Compound	Symmetry	Functional	S_298.15 [J/(mol K)]	lab value
trigonal BaMg2Bi2	P-3m1	PET-OMAD-S (machine-learned potential)	220.40	-
tetragonal ordered Ga0.5Al0.5N	P4/mmm	GGA-PBEsol	30.12	-
PtS	P42/mmc	GGA-PBEsol	56.12	standard entropy = 55.06 J/(mol K) (298 K)
rutile MgF2	P42/mnm	GGA-PBEsol	58.41	standard entropy = 13.68 cal/(mol K) (single crystal, 298.15 K, adiabatic calorimetry)